Computed values

crystal & space group & method & abs. cross section per particle volume (small sphere in water, 400–700 nm) [μm²/μm³] & abs. cross section per particle volume (small sphere in water, 700–1350 nm) [μm²/μm³] \\
\hline
Y2Pd4Ga3Al & P-4m2 & r²SCAN & 28 & 4.3 \\
ThRhSiH & P4/nmm & r²SCAN & 14 & 5.9 \\
Sr4Ag2Ga & R-3m & r²SCAN & 44 & 5.4 \\
La2ScCu2 & P4/mbm & r²SCAN & 24 & 4.1 \\
MgInAl & C2/m & r²SCAN & 4.1 & 1.1 \\
Y6Zn5Sn & Immm & r²SCAN & 15 & 4.4 \\
Sr2Au4ZnSn3 & P-4m2 & r²SCAN & 22 & 6.0 \\
SrAu3In4 & P4/mmm & r²SCAN & 18 & 4.1 \\